Within PET-OMat-S (machine-learned potential), MgCN2 in F222 is found to have a cell volume (Z = 4) of 229.0 Å³ and a volume per atom of 14.31 Å³.

Ti4Pd3Pt in No. 42 was studied in MACE-MPA-0 (machine-learned potential), where its cell volume V equals 498.9 Å³ and its number of formula units Z equals 4.